DFT results

According to PBEsol, Rh2Co4AlGa5 in I4/mmm has a volume of the unit cell of 290.2 Å³ and a number of formula units Z of 2.
At the revPBE level, tetragonal WMoSe6 in P4/mmm shows a volume of the unit cell (8 atoms) of 245.7 Å³.
According to PBE+D3(BJ)-ATM+SOC, cinnabar-type mercury telluride has a volume of the unit cell of 182.0 Å³ and a number of atoms in the cell of 6.
At the PBEsol level, orthorhombic Ba2SrAg in Pnma shows a volume of the unit cell (16 atoms) of 700.6 Å³.
At the r²SCAN+rVV10 level, monoclinic Cs2Pb2Se3 in C2/c shows a volume of the unit cell (28 atoms) of 1018 Å³.
At the r²SCANh level, orthorhombic SnGeO4 in Cmmm shows a volume of the unit cell of 126.6 Å³ and a number of formula units Z of 2.
At the r2SCAN level, tetragonal CdFeS2 in P-4m2 shows a volume of the unit cell of 89.24 Å³, a number of formula units Z of 1 and a volume per atom of 22.31 Å³.
At the HISS level, orthorhombic AgCu2BiSe4 in Fmm2 shows a volume of the unit cell of 796.2 Å³ and a number of atoms in the cell of 32.
According to r2SCAN, Mg2PbSiPAs3 in P1 has a volume of the unit cell of 204.1 Å³ and a number of atoms in the cell of 8.
According to r2SCAN, rhombohedral In2Al5Sb4As3 in R3m has a volume of the unit cell (hexagonal axes, 42 atoms) of 1183 Å³.
According to PBEsol, orthorhombic SnGeSi4O12 in C222 has a volume of the unit cell of 555.3 Å³ and a number of atoms in the cell of 36.
At the HSE06 level, tetragonal CdZn3Se4 in I-42m shows a volume of the unit cell of 391.8 Å³ and a number of atoms in the cell of 16.